[r²SCAN] monoclinic AgCuSe2 in C2/m, #12: elastic constant (C11) = 39.8 GPa, elastic constant (C12) = 21.1 GPa, elastic constant (C13) = 27.8 GPa, elastic constant (C22) = 120 GPa, elastic constant (C23) = 38.0 GPa, elastic constant (C33) = 66.5 GPa
[r²SCAN] triclinic FeMo3S4 in P-1, #2: elastic constant (C24) = 9.3 GPa, elastic constant (C25) = 10.5 GPa, elastic constant (C26) = -2.1 GPa, elastic constant (C34) = -4.3 GPa, elastic constant (C35) = 25.5 GPa, elastic constant (C36) = -3.1 GPa
[r²SCAN] anhydrous carnotite (KUVO6): elastic constant (C11) = 35.4 GPa, elastic constant (C12) = 28.0 GPa, elastic constant (C13) = 21.2 GPa, elastic constant (C22) = 105 GPa, elastic constant (C23) = 44.8 GPa, elastic constant (C33) = 103 GPa
[r²SCAN] Ba2CuOsO6 in I4/mmm: elastic constant (C11) = 244 GPa, elastic constant (C12) = 66.9 GPa, elastic constant (C13) = 96.8 GPa, elastic constant (C33) = 130 GPa, elastic constant (C44) = 63.5 GPa, elastic constant (C66) = 31.8 GPa
[r²SCAN] monoclinic HfNbNiP in P2_1/m, #11: elastic constant (C44) = 137 GPa, elastic constant (C55) = 107 GPa, elastic constant (C66) = 117 GPa, elastic constant (C15) = 0.9 GPa, elastic constant (C25) = -10.3 GPa, elastic constant (C35) = 28.5 GPa
[r²SCAN] hexagonal Nb4AlC2As in P-6m2, #187: elastic constant (C11) = 327 GPa, elastic constant (C12) = 89.8 GPa, elastic constant (C13) = 148 GPa, elastic constant (C33) = 302 GPa, elastic constant (C44) = 160 GPa
[r2SCAN+U] orthorhombic MgNiPt2O6 in Cmmm, #65: elastic constant (C11) = 356 GPa, elastic constant (C12) = 136 GPa, elastic constant (C13) = 113 GPa, elastic constant (C22) = 409 GPa, elastic constant (C23) = 166 GPa, elastic constant (C33) = 381 GPa
[r²SCAN] monoclinic BaRh2(SeO3)4 in P2/c, #13: elastic constant (C44) = 34.8 GPa, elastic constant (C55) = 19.3 GPa, elastic constant (C66) = 28.4 GPa, elastic constant (C15) = 0.2 GPa, elastic constant (C25) = 3.0 GPa, elastic constant (C35) = 0.2 GPa
[r²SCAN] monoclinic Sc4CSeS2 in P2/m, #10: elastic constant (C46) = 15.6 GPa
[r2SCAN+rVV10] CaHfCl6 in P-31c: elastic constant (C11) = 29.1 GPa, elastic constant (C12) = 16.3 GPa, elastic constant (C13) = 4.9 GPa, elastic constant (C33) = 20.8 GPa, elastic constant (C44) = 5.7 GPa, elastic constant (C15) = -1.5 GPa
[r²SCAN] Y6AgAl2 in Immm: elastic constant (C11) = 95.4 GPa, elastic constant (C12) = 34.7 GPa, elastic constant (C13) = 33.2 GPa, elastic constant (C22) = 91.5 GPa, elastic constant (C23) = 36.2 GPa, elastic constant (C33) = 75.1 GPa
[r2SCAN+rVV10] monoclinic XeF4 (xenon tetrafluoride) in P2_1/c, #14: elastic constant (C44) = 18.0 GPa, elastic constant (C55) = 12.5 GPa, elastic constant (C66) = 9.9 GPa, elastic constant (C15) = 7.2 GPa, elastic constant (C25) = -0.3 GPa, elastic constant (C35) = -5.5 GPa
[r²SCAN] SmBO3 in P-1: elastic constant (C45) = -1.4 GPa, elastic constant (C46) = -8.9 GPa, elastic constant (C56) = -14.4 GPa
[r²SCAN] monoclinic Cu2Si in C2/c, #15: elastic constant (C11) = 293 GPa, elastic constant (C12) = 114 GPa, elastic constant (C13) = 109 GPa, elastic constant (C22) = 271 GPa, elastic constant (C23) = 111 GPa, elastic constant (C33) = 137 GPa
[r2SCAN+rVV10] alpha-ZnC2O4·2H2O: elastic constant (C44) = 9.7 GPa, elastic constant (C55) = 14.1 GPa, elastic constant (C66) = 8.3 GPa, elastic constant (C15) = 0.9 GPa, elastic constant (C25) = 0.1 GPa, elastic constant (C35) = 3.6 GPa
[r²SCAN] monoclinic Zr3CoSi3 in C2/m, #12: elastic constant (C46) = 0.4 GPa